{"formula": "amorphous In₂O₃-Ga₂O₃-ZnO-SnO₂ (30.8 mol% ZnO, 18.5 mol% Ga₂O₃ and 15.4 mol% SnO₂, balance In₂O₃)", "xc": "r2SCAN+rVV10", "remark": "a learned potential made the glass; this method failed its lab check; its conductivities tend to be low", "κ_AF at 600 K [W m⁻¹ K⁻¹]": 0.872}
{"formula": "amorphous SnO₂-MgO-Ga₂O₃ (28.9 mol% MgO and 11.1 mol% Ga₂O₃, balance SnO₂)", "xc": "r2SCAN+rVV10", "remark": "a learned potential made the glass; this method failed its lab check; its conductivities tend to be low", "κ_AF at 100 K [W m⁻¹ K⁻¹]": 0.446, "κ_AF at 150 K [W m⁻¹ K⁻¹]": 0.612, "κ_AF at 200 K [W m⁻¹ K⁻¹]": 0.729, "κ_AF at 250 K [W m⁻¹ K⁻¹]": 0.810, "κ_AF at 400 K [W m⁻¹ K⁻¹]": 0.938, "κ_AF at 500 K [W m⁻¹ K⁻¹]": 0.977}